Calculated properties

CaMg2 (P6/mmm, No. 191) was studied in r²SCAN+SOC, where its unit cell volume equals 86.71 Å³, its number of formula units Z equals 1 and its volume per atom equals 28.90 Å³.
Within AFQMC, cubic CaTiO3 (Pm-3m) is found to have a unit cell volume (Z = 1) of 57.01 Å³.
CZr (P63/mmc, No. 194) was studied in GGA-PBEsol, where its cell volume V (Z = 2) equals 59.97 Å³.
Within r²SCAN, CuPdSr (Imma, No. 74) is found to have a unit-cell volume of 233.3 Å³ and a number of formula units Z of 4.
Within PET-OMAD-S (machine-learned potential), As4Ga4InSb (R3m, No. 160) is found to have a conventional cell volume (hexagonal axes) of 745.3 Å³ and a number of atoms in the cell of 30.
Within optPBE-vdW, CuGaSTe (I212121, No. 24) is found to have a volume of the unit cell (Z = 4) of 382.1 Å³.
AgAlCd2Se4 (Fmm2, No. 42) was studied in GGA-PBEsol (remark: doubtful: it relaxed to a cell whose proportions differ from the given one's by over 8%), where its cell volume (32 atoms) equals 835.4 Å³.
Within r²SCAN, Al4CuRh (Cmmm, No. 65) is found to have a unit-cell volume (Z = 2) of 168.9 Å³.
Within GGA-PBEsol, willemite-II N4Si3 is found to have a unit cell volume of 269.2 Å³, a number of atoms in the cell of 28 and a volume per atom of 9.614 Å³.
Au3Sb2Sn (I4/mmm, No. 139) was studied in r²SCAN, where its volume of the unit cell equals 278.7 Å³, its number of atoms in the cell equals 12 and its volume per atom equals 23.23 Å³.
Al2Ru (I4/mmm, No. 139) was studied in HSE, where its volume of the conventional unit cell equals 81.65 Å³ and its number of atoms in the cell equals 6.
Within HSE, In3Mg3PtRh2 (P-62m, No. 189) is found to have a conventional cell volume (Z = 1) of 158.9 Å³.
Within GGA-PBEsol, MoTaW5 (Fmm2, No. 42) is found to have a unit cell volume (Z = 4) of 444.3 Å³.
ClNSn (P3m1, No. 156) was studied in PBE+D3, where its unit cell volume equals 56.33 Å³ and its number of atoms in the cell equals 3.
PbSn3Ti12 (Imm2, No. 44) was studied in PET-MAD-S 1.6 (machine-learned potential), where its unit-cell volume equals 581.0 Å³ and its number of formula units Z equals 2.
Within rVV10, C3Ge2PbSi4 (P3m1, No. 156) is found to have a conventional cell volume of 158.1 Å³, a number of formula units Z of 1 and a volume per atom of 15.81 Å³.
Within r²SCAN, BaRh2Si2 (P21/c) is found to have a unit-cell volume of 408.8 Å³ and a number of formula units Z of 4.
Within r²SCAN, AgAl2GaSr (Imm2, No. 44) is found to have a conventional cell volume of 215.4 Å³, a number of atoms in the cell of 10 and a volume per atom of 21.54 Å³.
Within r²SCAN, CdMg2O3 (P-3m1, No. 164) is found to have a cell volume (6 atoms) of 63.54 Å³.
hexagonal C40 Si2Ti was studied in PET-OMat-S (machine-learned potential), where its cell volume (9 atoms) equals 127.3 Å³ and its volume per atom equals 14.15 Å³.
Within HSE06+D3, Cd2SeTe (P-4m2, No. 115) is found to have a cell volume of 122.0 Å³ and a number of formula units Z of 1.
Within CAM-B3LYP+SOC, In2O7Ti2 (C2/m, No. 12) is found to have a volume of the conventional unit cell (Z = 2) of 299.8 Å³ and a volume per atom of 13.63 Å³.
CoMoTa (P3m1, No. 156) was studied in MACE-MPA-0 (machine-learned potential), where its unit-cell volume equals 44.45 Å³, its number of formula units Z equals 1 and its volume per atom equals 14.82 Å³.
monoclinic NbTe2 (C2/m) was studied in PET-OMat-S (machine-learned potential), where its volume of the conventional unit cell equals 489.7 Å³, its number of formula units Z equals 6 and its volume per atom equals 27.20 Å³.
Ho2ScSe6Tl3 (C2/m, No. 12) was studied in r²SCAN+rVV10, where its unit cell volume equals 655.2 Å³ and its number of atoms in the cell equals 24.
Within PET-MAD-S 1.6+D3(BJ) (machine-learned potential), Na3Se4Ta (I-42m, No. 121) is found to have a volume of the unit cell of 495.0 Å³ and a number of formula units Z of 2.
CuPd12Y4 (Im-3m, No. 229) was studied in r²SCAN, where its unit cell volume (Z = 2) equals 587.5 Å³.
Ga6RhSr (P4/mmm, No. 123) was studied in r²SCAN, where its unit cell volume equals 152.6 Å³ and its number of formula units Z equals 1.
HfZr3N2 (R-3m) was studied in r²SCAN+rVV10, where its volume of the conventional unit cell (hexagonal axes) equals 573.1 Å³, its number of formula units Z equals 6 and its volume per atom equals 15.92 Å³.
Within PET-OMAD-S (machine-learned potential), O4SbTa (Cmc21, No. 36) is found to have a conventional cell volume (Z = 4) of 327.2 Å³.
Co2Fe2Ni5Pt4 (Cm, No. 8) was studied in GGA-PBEsol, where its volume of the conventional unit cell equals 316.7 Å³ and its number of atoms in the cell equals 26.
Within HSE, Ag2HgSe3SiTe (Cm, No. 8) is found to have a unit cell volume of 437.9 Å³ and a number of formula units Z of 2.